First-principles data

- ZrNbC (R3m, #160): PBEsol (remark: without LO-TO splitting) highest Γ-point phonon frequency 624 cm^-1
- In2Th3I14 (C2, #5): r2SCAN+rVV10 volume 41 Å³ per atom
- bromine(V) fluoride (Pnma, #62): r2SCAN formation enthalpy -1.0 eV atom⁻¹
- Tl4BaS3 (R-3m, #166): r2SCAN+rVV10 formation enthalpy -0.9 eV atom⁻¹